compound; space group; case; method; result
SnBe₂SiAs₄; No. 82; europium at the tin position (EuSn), under the most favorable growth conditions for the defect; r2SCAN with HSE06 band edges; defect formation enthalpy with the Fermi energy at midgap 2.57 eV
perovskite TiSmO₃; -; -; r2SCAN+U; gravimetric heat capacity at constant volume (298 K) 0.404 J g⁻¹ K⁻¹